DFT results

Within DFT-r2SCAN, SrMnSn [P4/nmm] (T/K = 600) is found to have a lattice thermal conductivity of 1.9 W m-1 K-1, a κ_lat without phonon-isotope scattering of 1.9 W m-1 K-1, a κ_L at 100 nm grain size of 1.5 W m-1 K-1, a lattice component of thermal diffusivity of 1.3 mm²/s, a volumetric heat capacity at constant volume of 1.46 MJ/(m³ K) and a mode-heat-capacity-weighted average anharmonic linewidth as a percentage of frequency of 2.3.
SrZr(BO3)2 [R-3] (T/K = 300) was studied in DFT-r2SCAN, where its lattice thermal conductivity κ_L in the a direction equals 5.2 W m-1 K-1, its κ_L,b equals 5.2 W m-1 K-1 and its lattice thermal conductivity along the c axis equals 3.5 W m-1 K-1.
BiP3O9 [P21/c] (at 600 K) was studied in DFT-r2SCAN, where its lattice thermal conductivity equals 1.0 W m-1 K-1, its κ_lat without phonon-isotope scattering equals 1.0 W m-1 K-1, its κ_L at 100 nm grain size equals 0.99 W m-1 K-1, its lattice component of thermal diffusivity equals 0.39 mm²/s and its volumetric heat capacity at constant volume equals 2.67 MJ/(m³ K).
Mg5CoO6 [C2/m] (T/K = 300) was studied in r²SCAN+U, where its lattice thermal conductivity κ_L in the a direction equals 25 W m-1 K-1, its κ_L,b equals 23 W m-1 K-1 and its lattice thermal conductivity along the c axis equals 25 W m-1 K-1.